Calculated properties

Pt3Ga2Ge (No. 11) / DFT-r2SCAN / unit cell volume (Z = 2) 192.6 Å³